Within SevenNet-l3i5 (machine-learned potential), ZrVS4 (Pc, no. 7) (remark: doubtful: it relaxed to a cell whose proportions differ from the given one's by over 8%) is found to have a volume of the conventional unit cell (Z = 2) of 218.9 Å³ and a volume per atom of 18.25 Å³.
Within DFT-r2SCAN, VCuBr2F (P2/m, no. 10) is found to have a volume of the conventional unit cell (5 atoms) of 102.3 Å³.
Within DFT-r2SCAN, HfCrAu6 (P4/mmm) (remark: not the ground state) is found to have a volume of the conventional unit cell of 142.5 Å³ and a number of atoms in the cell of 8.
Co5BiO12 (C2/m, no. 12) was studied in PBE+D3(BJ), where its volume of the conventional unit cell equals 387.5 Å³ and its number of formula units Z equals 2.
Within DFT-r2SCAN, MgNb2S4 (Pnnm, no. 58) is found to have a volume of the conventional unit cell of 253.4 Å³ and a number of atoms in the cell of 14.
CaAu3Al2 (P6/mmm, no. 191) was studied in DFT-r2SCAN, where its volume of the conventional unit cell (Z = 1) equals 116.6 Å³.
Within DFT-PBEsol, Ruddlesden-Popper Sr3Fe2O6 (remark: not the ground state) is found to have a volume of the conventional unit cell of 290.4 Å³ and a number of formula units Z of 2.
Mg3CdZn2S6 (P3m1, no. 156) was studied in DFT-PBEsol, where its volume of the conventional unit cell (Z = 1) equals 266.1 Å³ and its volume per atom equals 22.18 Å³.